Si6Ge5C (P1, no. 1) / SevenNet-l3i5 (machine-learned potential) / cell volume V (Z = 2) 504.7 Å³
Ta8Re intermetallic (I4/mmm, no. 139) / DFT-PBEsol / conventional cell volume 309.7 Å³ / number of formula units Z 2 / volume per atom 17.21 Å³
Mg3RuPd2InPb2 (Amm2) / DFT-PBEsol / cell volume V (Z = 2) 343.2 Å³
Ta3Al5 intermetallic (P4/mmm, no. 123) / PET-OMat-S (machine-learned potential) / unit cell volume (8 atoms) 131.8 Å³ / volume per atom 16.47 Å³